Calculated properties

Within PET-OMat-S (machine-learned potential), Fe4SnSi3 [R3, no. 146] is found to have a unit-cell volume (hexagonal axes) of 297.4 Å³ and a number of formula units Z of 3.